Computed values

Hf2PtNiSi2 [No. 160], fixed Ti2PtNiSi2 cell by mBEEF → computed band gap 1.08 eV